Computed values

[r2SCAN+rVV10] LuRbSe₂ (R3̄m), T = 300 K: 100 × F_cubic/F_harmonic at classical thermal displacements = 20, percent of heat-carrying phonon scattering due to four-phonon processes = 8, coherences' conductivity κC as a percentage of total lattice thermal conductivity = 2